Computed values

face-centered cubic Pt(100) deposited on hexagonal WN(10-12), fit 3 | r²SCAN+rVV10 | work of separation 5.90 J/m² | shortest distance across 2.65 Å | contact potential 1.41 eV
hexagonal Bi3Ga3Zr10 [P-62m] | TM | density of states within about 0.4 eV of the Fermi level 0.655 states/eV per atom
Sr2Ir3ZnSi4 [P-4m2] | r²SCAN | interband ε2 (3 eV) 8.6 | interband ε2 (5 eV) 6.4
orthorhombic Al3Ga2Zn3 [Cmcm] | r²SCAN | states at the Fermi level per eV per atom of its element (Zn 3d) 0.013 | states at the Fermi level per eV per atom of its element (Ga 4s) 0.099 | states at the Fermi level per eV per atom of its element (Ga 4p) 0.26 | states at the Fermi level per eV per atom of its element (Al 3p) 0.30
triclinic HgSrAs2O7 [P-1] | r²SCAN | energy above hull 0.0 meV/atom | cohesive energy 4.20 eV/atom | density 5.89 g/cm³ | formation energy with spin-orbit coupling -1.656 eV/atom
cubic calcium hexafluorotitanate [Fm-3m] | r²SCAN | distance to the next valence band 0.00 eV
monoclinic S10As8O12 [Cm], (112) face | r²SCAN+rVV10 | surface energy 0.1 J/m2
β-sodium gallate, gallium-on-sodium antisite (Ga_Na) | HSE (remark: further charges may be stable) | transition level above valence band (+2/0) 3.44 eV | transition level below conduction band (+2/0) 1.22 eV
monoclinic MoCa3O6 [P21/c] | r²SCAN | mean Bader charge (Ca) 1.59 e | mean Bader charge (Mo) 2.89 e | mean Bader charge (O) -1.28 e
TiTa3Nb4 [P4/mmm] | r²SCAN | wavelength (dip in reflectance) 540 nm | reflectance (dip in reflectance) 45 %
orthorhombic PaCs2S3 [Cmcm] | r²SCAN+rVV10 | electron mass (along c) 11 m_e
melt-quenched amorphous As19Te81 | r²SCAN+rVV10 (remark: a learned potential made the glass) | harmonic heat capacity (100 K) 0.176 J/(g K) | harmonic heat capacity (150 K) 0.194 J/(g K) | harmonic heat capacity (200 K) 0.201 J/(g K) | harmonic heat capacity (250 K) 0.205 J/(g K) | harmonic heat capacity (300 K) 0.207 J/(g K) | harmonic heat capacity (400 K) 0.209 J/(g K)
trigonal Rb2CsI3 [P-3m1] | r²SCAN+rVV10 | mean electron mass 0.35 m_e
ScCoBC [Pmc21] | r²SCAN | energy of formation -0.4 eV/atom
monoclinic Cd2SnK2Te4 [C2/m] | PET-OMat-S (machine-learned potential) | lowest optical phonon at the zone centre (negative if imaginary) 28.26 cm⁻¹
monoclinic Nb5Te2Br8 [C2/m] | r²SCAN+D4 | density 5.84 g/cm³ | states at Fermi level 0.125 per eV per atom
CsCdP [P4/nmm] | r²SCAN+rVV10 | hole mass (in the ab plane) 0.39 m_e | hole mass (along c) 5.0 m_e
rhombohedral Ga4Ni2CoY [R-3m] | r²SCAN | elastic constant (C11) 233 GPa | elastic constant (C12) 90.8 GPa | elastic constant (C13) 63.5 GPa | elastic constant (C33) 168 GPa | elastic constant (C44) 61.3 GPa | elastic constant (C14) -36.9 GPa
defect chalcopyrite zinc thiogallate, sulfur-on-zinc antisite (S_Zn) | r²SCAN with HSE06 band edges (remark: further charges may be stable) | transition level above valence band (+3/+1) 0.20 eV | transition level below conduction band (+3/+1) 3.34 eV | transition level above valence band (+1/0) 0.85 eV | transition level below conduction band (+1/0) 2.69 eV | transition level above valence band (0/-1) 2.14 eV | transition level below conduction band (0/-1) 1.40 eV
orthorhombic CoYbC2 [Amm2] | r²SCAN | mean Bader basin volume (Yb) 13.4 Å³ | mean Bader basin volume (Co) 12.2 Å³ | mean Bader basin volume (C) 10.6 Å³
orthorhombic SrSn(010) deposited on trigonal Er2O2Se(0001) | r²SCAN+rVV10 (remark: this method failed a lab check: work of separation) | work of separation 0.646 J/m²
Ca2Y2MnFeZr2O12 [Cc] | r²SCAN | volume 12 Å³/atom
beta-Hg3K2Ge2S8 | r²SCAN | refractive indices for light polarised (along b) 2.112 | refractive indices for light polarised (at θ = 41° from z and φ = 180° from x) 2.254 | refractive indices for light polarised (at θ = 49° from z and φ = 0° from x) 2.395
tetragonal PtTi2ScN [I4/mcm] | PET-OMAD-S (machine-learned potential) | shear modulus (Hill average) 95.71 GPa | Young's modulus (Hill average) 243.0 GPa | elastic constant C11 315.8 GPa | elastic constant C12 97.28 GPa | elastic constant C13 116.3 GPa | elastic constant C33 290.1 GPa
orthorhombic manganese dioxide [Pbcn] | r²SCAN+U | theoretical band gap 1.2 eV; vs lab value: MnO2 (β): band gap 0.26 eV (thermal gap from intrinsic conduction, intrinsic conductivity vs temperature)
MgScAlHfO6 [R3] | BLYP (remark: doubtful: it includes the strain energy of another functional's geometry) | energy of formation -3.5 eV/atom
tetragonal holmium chromate [I4122] | HSE (remark: 4f levels left out) | theoretical band gap 2.0 eV
monoclinic Ag2P2O7 [C2/m] | r²SCAN | elastic constant (C11) 109 GPa | elastic constant (C12) 52.9 GPa | elastic constant (C13) 65.4 GPa | elastic constant (C22) 205 GPa | elastic constant (C23) 110 GPa | elastic constant (C33) 131 GPa
cubic AlWRu2 [Fm-3m] | r²SCAN | colour CIELAB (L*) 78 | colour CIELAB (a*) -1 | colour CIELAB (b*) -5 | colour CIELAB (C*) 6
monoclinic Cu2CsICl2 [P21/m] | r²SCAN+rVV10 | field gradient Vzz (Cs) 2.57 ×10²¹ V/m² | field gradient's asymmetry (Cs) 0.75 | quadrupole coupling size (Cs) 0.213 MHz | highest NQR line (Cs) 0.043 MHz | field gradient Vzz (Cu) 2.78 ×10²¹ V/m² | field gradient's asymmetry (Cu) 0.68
monoclinic C10H11CoNO8 [P21] | r²SCAN+rVV10 | bulk over shear modulus 1.80 | longitudinal sound speed 5.08 km/s | transverse sound speed 2.87 km/s | mean sound speed 3.19 km/s | Debye temperature 463 K | minimum lattice thermal conductivity 1.4 W/(m K)
monoclinic C12H8AuN5O3 [C2], +1.5% equibiaxial strain in (001), other strain components zero | HSE06+D3(BJ) | theoretical band gap 2.4 eV